Formula, Symmetry, Theory, Result
SnSbS₂Cl, #11, r²SCAN+rVV10, volume of the conventional unit cell (10 atoms) 271.2 Å³
HoPdBi, F-43m, BEEF-vdW, unit cell volume 322.4 Å³; number of atoms in the cell 12
MoReP₂Cl₂, #8, PBE+D3(BJ), unit-cell volume (Z = 2) 209.7 Å³; volume per atom 17.48 Å³
Mo₂NiRh, #65, SCAN, volume of the unit cell (Z = 2) 109.4 Å³
In₅P₂As₃, #119, PET-MAD-S 1.6 (machine-learned potential), unit cell volume 546.1 Å³; number of atoms in the cell 20; volume per atom 27.30 Å³
NaLuS₂, #166, PBE+D3, "volume of the conventional unit cell (hexagonal axes, Z = 3) 251.9 Å³"
CuHg₂AlSe₄, #82, hybrid DFT (HSE06), volume of the conventional unit cell 405.9 Å³; number of atoms in the cell 16
Mg₂MoWN₄, #12, DFT (r2SCAN), volume of the unit cell 309.8 Å³; number of formula units Z 4